First-principles data

YGe/ZnTe(110) interface by r2SCAN with HSE06 band edges (remark: this method failed its lab check) -> electron barrier 1.01 eV, hole barrier 0.94 eV
V3Ir3Ge2Si (P-62m) by PET-OMat-S (machine-learned potential) (remark: without LO-TO splitting) -> highest zone-center phonon 444 cm⁻¹
YbCmO₄ (R-3m, no. 166) by DFT (r2SCAN) -> sizes of spin moments (with spin-orbit coupling, Yb) 0.90 μB, sizes of spin moments (with spin-orbit coupling, Cm) 5.24 μB, sizes of spin moments (with spin-orbit coupling, O) 0.24 μB, net spin moment (with spin-orbit coupling) 3.93 μB per formula unit
ScMg2Au8 (C2/m) by DFT (r2SCAN) -> quadrupole coupling size (Mg) 2.36 MHz, highest NQR line (Mg) 0.698 MHz